Formula, Space group, Case, Theory, Work function φ [eV]
BaPd2P4, I4/mmm, "(110) surface, ending in Ba over 2 P", r²SCAN, 1.8